Computed values

Within DFT (PBEsol), Zr3TaS8 (R-3m) is found to have an electronic density of states near the Fermi level (within about 0.4 eV) of 0.309 states/eV per atom.

the Y-Pd-Ga compound YPd5Ga (P4/mmm) was studied in PET-OMAD-S (machine-learned potential), where its volume equals 16.5 Å³ per atom.

Within r2SCAN + SOC, ThPSe (P4/nmm) (remark: The undoped crystal's own electrons and holes change the coefficient by 10 μV/K or more up to 10²¹ per cm³ at 300 K, up to 10²¹ at 600 K and up to 10²¹ at 900 K, and the second set's often at heavier doping and lower temperature too. Those values hang on the overlap, and on giving electrons and holes the same relaxation time. r2SCAN can close a real gap) is found to have a relaxation-time-normalized electrical conductivity of the undoped crystal at room temperature of 420 ×10¹⁸ per Ω m s, a relaxation-time-normalized electrical conductivity of the undoped crystal at 600 K of 420 ×10¹⁸ per Ω m s and a relaxation-time-normalized electrical conductivity of the undoped crystal at 900 K of 420 ×10¹⁸ per Ω m s.

Within hybrid DFT (HSE06), Tl2DyHoSe4 (thallium dysprosium holmium selenide) (P2/m) (remark: 4f levels left out) is found to have a computed minimum direct band gap of 1.82 eV, a computed band gap including spin-orbit coupling of 1.57 eV and a computed direct band gap with SOC of 1.76 eV.

Within DFT (PBEsol), MgCd3S3Te (Pmn21) is found to have a bulk elastic modulus of 54 GPa.

Within DFT (r2SCAN), YCuSb (yttrium copper antimonide) (P-6m2) is found to have a computed band gap including spin-orbit coupling of 0.00 eV.

The point defect Zr_Cu in CuInZrSe3 (copper indium zirconium selenide) (Cmcm) was studied in r2SCAN with HSE06 band edges (remark: further charges may be stable), where its unpaired-electron count n_unp at a net charge of +3 equals 0.00, its unpaired-electron count n_unp at a net charge of +2 equals 1 and its unpaired-electron count n_unp at a net charge of +1 equals 0.00.

Within DFT (PBEsol), BaAl2Zr2O8 (P-3) is found to have a ΘD (elastic) of 320.7 K.

Within r2SCAN+rVV10, C14H14CdO8 (P-1) is found to have a hole effective mass at 4° from the normal to the ac plane of 4.3 m0 and a hole mass along the a-axis of 5.3 m0.

The (112) surface plane of Li-Mg-In compound Li2MgIn8 (P4/mmm) was studied in DFT (r2SCAN), where its surface energy σ equals 0.44 J/m^2.

Within r2SCAN+rVV10, HfSnS3 (hafnium tin sulfide) (Pnma) is found to have a G of 21 GPa and a modulus of elasticity of 53 GPa.

Within DFT (r2SCAN), Ag5PO4Te (P4/nmm) is found to have a ΔEf of -0.97 eV/atom.

Within hybrid DFT (HSE06), nickel monotelluride (P4/nmm) is found to have a computed electronic band gap of 0.00 eV.

Na5ErMo4O16 (sodium erbium molybdenum oxide) (I4_1/a) (at a temperature of 300 K) was studied in DFT (r2SCAN), where its percentage ratio of third-order to harmonic forces under classical thermal sampling equals 15, its four-phonon percentage of the total scattering rate of heat-carrying phonons equals 9 and its percentage of lattice thermal conductivity from wave-like tunnelling equals 31.

Experimentally, SiO2 (amorphous, fused silica) has a mean surface energy of 0.3 J/m² (approximate, solid-vapour). Within DFT (r2SCAN), the (111) surface of SiO2 (I-43m) (remark: may be polar) is found to have a surface energy σ of 1.15 J/m^2.

Er4S3 (erbium sulfide) (R-3m) was studied in DFT (r2SCAN), where its bulk elastic modulus equals 87 GPa.